Calculated properties

Formula, Symmetry, Method, Remark, Result
tetragonal LaAuS, I41/acd, r2SCAN+rVV10, -, M_tot per f.u. 0.00 Bohr magnetons
orthorhombic PbCdSiSe4, Fdd2, r2SCAN+rVV10, -, magnetic moment per formula unit 0.00 μB
cubic perovskite caesium magnesium fluoride, -, HSE06 hybrid DFT, -, magnetic moment 0.00 μB/formula unit
beta-H2NiO2, -, rev-vdW-DF2, other calculations of this phase find no net moment, magnetic moment 2.0 μB per formula unit